Computed values

monoclinic Al₂F₁₀GePb (C2), on the lattice of PbGeGa2F10
functional: PBEsol+D3(BJ)
electron effective mass: 0.79 m_0

tetragonal CuGa₄La₂Ni₃ (P4̄m2)
functional: r2SCAN
spectral reflectance R(λ) at 450 nm: 48 %
spectral reflectance R(λ) at 550 nm: 53 %
spectral reflectance R(λ) at 633 nm: 61 %
spectral reflectance R(λ) at 650 nm: 62 %

cubic Fe₈Mn₃Si₅ (Pm3̄m)
functional: r2SCAN
modulus of elasticity in shear: 150 GPa
Young modulus: 371 GPa
Poisson's ratio: 0.24
calculated density: 7.35 g/cm^3
B: 236 GPa
Ranganathan–Ostoja-Starzewski anisotropy index: 0.34

Li5Ta6Se12 (P-31m)
functional: r2SCAN
calculated density: 7.90 g/cm^3
energy relative to competing phases: 36 meV per atom
cohesive energy of the solid: 4.84 eV atom⁻¹
electronic density of states at the Fermi level N(E_F): 0.20 per eV per atom

orthorhombic STe₂Y₂ (Ibam)
functional: r2SCAN+rVV10
Y-site V_zz: -5.27 ×10²¹ V/m²
asymmetry parameter of the electric field gradient at Y: 0.31
Te-site V_zz: 6.52 ×10²¹ V/m²
asymmetry parameter of the electric field gradient at Te: 0.97
S-site V_zz: -3.43 ×10²¹ V/m²
asymmetry parameter of the electric field gradient at S: 0.45

tetragonal BaSe₂Te (P4mm), +2% biaxial strain in the (001) plane, other dimensions held
functional: r2SCAN
energy difference ΔE with respect to the unstrained lattice: 10.95 meV per atom
mean biaxial stress (tension positive): 2.625 GPa

orthorhombic Br₄CsIn (Pnma)
functional: r2SCAN+rVV10
formation energy per atom: -1.4 eV atom⁻¹

orthorhombic CuSb (Cmcm)
functional: r2SCAN
PDOS(E_F) of copper 3d orbitals per eV per atom of Cu: 0.11
PDOS(E_F) of antimony 5s orbitals per eV per atom of Sb: 0.043
PDOS(E_F) of antimony 5p orbitals per eV per atom of Sb: 0.42